First-principles data

Cl4 Fe1 Rb1 (R$\bar{3}$m) | r2SCAN+U+rVV10 | calculated lowest direct bandgap: 1.93 eV
Gd1 Li1 S2 (R$\bar{3}$m) | DFT (PBE) | calculated lowest direct bandgap: 1.86 eV